DFT-LDA predicts that KCs2OI (P4/mmm) has a conventional cell volume of 167.1 Å³ and a number of formula units Z of 1.